First-principles data

r²SCAN gives a neutral Ga-on-Mn antisite in Mn2ZnGa (P4/mmm) (32-atom cell) an electronic DOS in a window of about ±0.4 eV centered on the Fermi energy of 0.530 states/eV per atom, a spin polarisation near the Fermi level of -30.26 % and a highest spin moment of any atom of 3.646 μB. HSE predicts that a Se-for-Te substitution in SnTe2 (tin ditelluride) (#205) (site fraction 1/16) (remark: doubtful: the average over energy may be far from the value at the Fermi level itself, and can even change the other way) has an electronic DOS in a window of about ±0.4 eV centered on the Fermi energy of 0.264 states/eV per atom. DFT-LDA gives a neutral Sc vacancy (site 1 of 2) in Sc2SbTe (#160) (calculated in a cell of 28 atoms) an electronic DOS in a window of about ±0.4 eV centered on the Fermi energy of 0.485 states/eV per atom. optB88-vdW predicts that Ge5C (#44) has an electronic DOS in a window of about ±0.4 eV centered on the Fermi energy of 0.076 states/eV per atom. DFT-LDA predicts that a neutral O vacancy (3-fold site) in BaCu2O3 (Cmmm) (36-atom cell) has an electronic DOS in a window of about ±0.4 eV centered on the Fermi energy of 0.309 states/eV per atom. HSE03 predicts that a Cu-for-Rh substitution (site 2 of 3) in La2ScRh4Si3 (#21) (site fraction 1/12) has an electronic DOS in a window of about ±0.4 eV centered on the Fermi energy of 0.493 states/eV per atom. LDA (VWN) gives Pb substituting for Sn in L12 Ni3Sn (Pm-3m) (1 in 8) an electronic DOS in a window of about ±0.4 eV centered on the Fermi energy of 0.875 states/eV per atom. EV93 predicts that LaZnGa3 (I4mm) has an electronic DOS in a window of about ±0.4 eV centered on the Fermi energy of 0.275 states/eV per atom. WC gives Hf4ZnSn (#123) (1:1 superlattice) an electronic DOS in a window of about ±0.4 eV centered on the Fermi energy of 0.663 states/eV per atom. HSE predicts that Ge substituting for Sb in Pt4Pd3Sb (C2/m) (1 in 4) (remark: doubtful: the k-mesh, or the interpolation on it, may be too coarse) has an electronic DOS in a window of about ±0.4 eV centered on the Fermi energy of 0.683 states/eV per atom. GFN1-xTB (tight binding) predicts that NbMo3Se7Te (P3m1) has an electronic DOS in a window of about ±0.4 eV centered on the Fermi energy of 0.390 states/eV per atom. HSE gives Ga2SbBi (#122) an electronic DOS in a window of about ±0.4 eV centered on the Fermi energy of 0.028 states/eV per atom.